First-principles data

| Compound | Space group | Theory | m* of holes at 4° from the normal to (100) [mₑ] | b-axis hole effective mass [mₑ] | Hole band mass in a direction inclined at 4° to [001] [mₑ] |
|---|---|---|---|---|---|
| Cu2TiS3 | Cc | r²SCAN | 0.85 | 1.4 | 2.3 |